{"compound": "CuAu-I ordered InGaAs2", "space_group": "P-4m2", "system": "Si on In's site next to Te on As's site, an ordered alloy", "method": "HSE06", "remark": "shallow levels aren't counted", "stable charge state for all Fermi levels in the gap [e]": 2}